Calculated properties

the copper zirconium selenide Cu2ZrSe3 in No. 12 was studied in r2SCAN with spin–orbit coupling (remark: The undoped crystal's own electrons and holes change the coefficient by 10 μV/K or more up to 10¹⁸ per cm³ at 600 K and up to 10¹⁹ at 900 K, and the second set's often at heavier doping and lower temperature too. Those values, of which some even have their sign reversed, hang on the gap, and on giving electrons and holes the same relaxation time. r2SCAN usually makes a gap too narrow), where its Seebeck coefficient at zero doping and T = 300 K equals 50 uV/K, its Seebeck coefficient at zero doping and T = 600 K equals -101 uV/K and its Seebeck coefficient at zero doping and T = 900 K equals -107 uV/K.
Within HSE06 with spin–orbit coupling, C2H6Ag2N12 in No. 15 (remark: The electrons are so heavy that they may hop rather than move in bands, which the calculation assumes) is found to have a zero-doping Seebeck coefficient at 900 K in the second most conductive principal direction of 376 uV/K and a zero-doping Seebeck coefficient at 900 K in the third most conductive principal direction of 1005 uV/K.
the cobalt palladium niobium selenide Co2PdNb4Se12 in No. 12 was studied in r2SCAN with spin–orbit coupling (remark: The undoped crystal's own electrons and holes change the coefficient by 10 μV/K or more up to 10²⁰ per cm³ at 300 K, up to 10²¹ at 600 K and up to 10²¹ at 900 K, and the second set's often at heavier doping and lower temperature too. Those values, of which some even have their sign reversed, hang on the overlap, and on giving electrons and holes the same relaxation time. r2SCAN can close a real gap), where its Seebeck coefficient along the maximum-conductivity direction at zero doping and T = 600 K equals -23 uV/K.
CuIn2PS2 in No. 119 was studied in r2SCAN with spin–orbit coupling (remark: The undoped crystal's own electrons and holes change the coefficient by 10 μV/K or more up to 10¹⁸ per cm³ at 300 K, up to 10¹⁹ at 600 K and up to 10²⁰ at 900 K, and the second set's often at heavier doping and lower temperature too. Those values, of which some even have their sign reversed, hang on the gap, and on giving electrons and holes the same relaxation time. r2SCAN usually makes a gap too narrow. HSE06 gives these bands a gap of 0.97 eV), where its thermoelectric power of the undoped crystal parallel to the a axis at 300 K equals -276 uV/K, its thermoelectric power of the undoped crystal parallel to the a axis at 600 K equals -138 uV/K, its thermoelectric power of the undoped crystal parallel to the a axis at 900 K equals -99 uV/K, its intrinsic Seebeck coefficient along the c axis at 600 K equals -169 uV/K and its intrinsic Seebeck coefficient along the c axis at 900 K equals -138 uV/K.